Calculated properties

At the r2SCAN+U level, SmMn(SeO3)2Cl in P-1, No. 2 shows a local magnetic moment on Mn excluding 4f moments of 4.25 Bohr magnetons and a local magnetic moment on Cl excluding 4f moments of 0.04 Bohr magnetons.